Simulation summary

DFT-PBEsol predicts that LiO$_{2}$RbZn (I$\bar{4}$m2) has a cell volume V of 138.2 Å³, a number of atoms in the cell of 10 and a volume per atom of 13.82 Å³.

DFT-PBEsol gives Ga$_{8}$N (I4/mmm) a cell volume V of 296.7 Å³ and a number of atoms in the cell of 18.

bond-order (force field) predicts that CdTe$_{5}$Zn$_{4}$ (I$\bar{4}$m2) has a cell volume V (20 atoms) of 571.9 Å³ and a volume per atom of 28.59 Å³.

r2SCAN+rVV10 gives Hf$_{15}$N$_{16}$ (Im$\bar{3}$m) a cell volume V (62 atoms) of 729.7 Å³.